1. rhombohedral Ga<sub>2</sub>ScBaO<sub>6</sub> [R-3, No. 148]: OFR2 cell volume V (hexagonal axes, Z = 3) 443.5 Å³
2. orthorhombic Be<sub>2</sub>Pt [Pnma, No. 62]: r²SCAN conventional cell volume 124.7 Å³, number of formula units Z 4